Computed values

* CuAl3 [P2/c]: r2SCAN conventional cell volume (Z = 2) 117.5 Å³, volume per atom 14.69 Å³
* NaHf2VF11 [C2/m]: r2SCAN+U conventional cell volume (30 atoms) 430.2 Å³, volume per atom 14.34 Å³
* Mn4Co8PbSb3 [Pm-3m, #221]: SevenNet-0 (machine-learned potential) conventional cell volume (16 atoms) 219.2 Å³
* Be2YNbSi2 [P-3m1, #164]: PBEsol conventional cell volume (6 atoms) 87.83 Å³
* h-boron nitride [P63/mmc, #194]: GFN1-xTB (tight binding) conventional cell volume 36.75 Å³, number of formula units Z 2, volume per atom 9.189 Å³
* KRb3Sr4BiAs3 [I4mm, #107]: PET-OMat-S (machine-learned potential) conventional cell volume 1017 Å³, number of formula units Z 2
* Ag2Al7 [P-31m, #162]: MS-B86bl conventional cell volume (9 atoms) 148.9 Å³
* SnSi3O8 [R3m, #160]: MACE-MPA-0+D3(BJ) (machine-learned potential) conventional cell volume (hexagonal axes) 706.4 Å³, number of atoms in the cell 36